First-principles data

| Compound | Symmetry | Method | Reflectance at 450 nm [%] | Reflectance at 550 nm [%] | Reflectance at 633 nm [%] | Reflectance at 650 nm [%] |
|---|---|---|---|---|---|---|
| Ca$_2$AuGe$_3$ | Fmmm, No. 69 | r²SCAN | 47 | 45 | 40 | 39 |
| La2YAu2 | P4/mbm | r²SCAN | 55 | 57 | 64 | 65 |
| Ti$_6$FeZn | I4/mmm, No. 139 | r²SCAN | 53 | 53 | 55 | 55 |
| Zr$_4$C$_2$Te | R$\bar{3}$m, No. 166 | r²SCAN | 34 | 37 | 45 | 47 |